DFT results

orthorhombic Ba₂Ag₅Ga₄ in Fmmm was studied in r2SCAN, where its unit cell volume equals 1022 Å³, its number of formula units Z equals 4 and its volume per atom equals 23.22 Å³.

Within r2SCAN, tetragonal Ba₅ScNb₁₅O₂₃F₂ in I4mm is found to have a unit cell volume of 1260 Å³ and a number of atoms in the cell of 92.

Ni3Sb in Pmmn was studied in r2SCAN, where its unit cell volume (Z = 2) equals 100.2 Å³.

Sr3CdFe4O12 in I4/mmm was studied in r2SCAN, where its unit cell volume (80 atoms) equals 886.4 Å³ and its volume per atom equals 11.08 Å³.